CaMg2Al20 (P4/nmm) / r2SCAN meta-GGA / total magnetic moment 0.00 μB per formula unit
SrZn2Sn2 (P4/nmm) / r2SCAN meta-GGA / total magnetic moment 0.00 μB per formula unit
Mg2Hg2Te3I2 (I-4m2) / rev-vdW-DF2 / total magnetic moment 0.00 μB per formula unit
PaIr3B2 (P6/mmm) / r2SCAN meta-GGA / total magnetic moment 0.00 μB per formula unit
CoNi2Hg (P4/mmm) / WC (remark: another spin order may be lower) / total magnetic moment 2.63 μB per formula unit
Li2C2O4·8H2O (P-1) / r2SCAN+rVV10 / total magnetic moment 0.00 μB per formula unit
MnCo2Al4 (R-3m) / LDA+SOC (remark: not the ground state) / total magnetic moment 2.96 μB per formula unit
Sc2Fe3Si (P63/mmc) / DFT (PBE) / total magnetic moment 0.00 μB per formula unit
Sc2Ni3Ge4 (Cmce) / r2SCAN meta-GGA / total magnetic moment 0.00 μB per formula unit
PbVNAs (P3m1) / DFT-LDA (remark: another spin order may be lower) / total magnetic moment 0.86 μB per formula unit
Y2CdSe4 (Pnma) / r2SCAN+rVV10 / total magnetic moment 0.00 μB per formula unit
W2NiPt3 (C2/m) / r2SCAN meta-GGA (remark: the magnetic order is undecided) / total magnetic moment 0.58 μB per formula unit
MgGdPtGe2 (I-4m2) / AM05+U (remark: another spin order may be lower) / total magnetic moment 7.05 μB per formula unit
Cu4MgNb2Te8 (I-42m) / r2SCAN meta-GGA / total magnetic moment 0.00 μB per formula unit
TiFe4Ir (F-43m) / DFT (PBEsol) / total magnetic moment 6.78 μB per formula unit
cubic Mn3Ga (Fm-3m) / DFT (PBEsol) / total magnetic moment 0.04 μB per formula unit
Sc31MoAg32 (Im-3m) / r2SCAN meta-GGA / total magnetic moment 0.00 μB per formula unit
ScTcRuSb (F-43m) / r2SCAN meta-GGA / total magnetic moment 0.00 μB per formula unit
defect chalcopyrite ZnGa2Te4 / r2SCANh / total magnetic moment 0.00 μB per formula unit
Mn6AlSi (C2/m) / r2SCAN meta-GGA (remark: the magnetic order is undecided) / total magnetic moment 0.00 μB per formula unit
MgGeO2F2 (Cmmm) / r2SCAN meta-GGA / total magnetic moment 0.00 μB per formula unit
LiLa3O (Pm-3m) / r2SCAN meta-GGA / total magnetic moment 0.00 μB per formula unit
Ga16As15I (P3m1) / r2SCANh / total magnetic moment 0.00 μB per formula unit
Ba2NiTe3O12 (R-3m) / r2SCAN+U / total magnetic moment 0.00 μB per formula unit